First-principles data

ZrNbGe$_{2}$ (P-6m2), at a pressure of 5 GPa
functional: PBEsol+DMFT
electronic specific-heat coefficient γ: 5.232 mJ/(mol K²)

Y$_{6}$Pt$_{5}$Ag (Immm)
functional: DFT-r2SCAN
formation energy relative to the convex hull: 59 meV/atom
cohesive energy per atom: 5.79 eV per atom
density of states at the Fermi level: 0.58 per eV per atom
bare Sommerfeld coefficient: 16.4 mJ/(mol K²)
D$_{calc}$: 10.43 g/cm³
energy of formation including the spin-orbit interaction: -1.101 eV per atom